| formula | space group | method | calculated VBM–CBM gap [eV] |
|---|---|---|---|
| Pd₃PtMg₂ | Cmmm, No. 65 | r²SCAN+SOC | 0.00 |